First-principles data

Al3AsS3 [Pmn2_1, #31] | HSE06 (remark: or more) | largest principal hole effective mass (HSE06) 50 m_0